Computed values

formula; space group; case; functional; AMSET input longitudinal modulus [GPa]
rutile titania; P42/mnm; temperature: 900, bands: hse06, carriers: holes, doping: 19; strained cells' stresses (r²SCAN); 392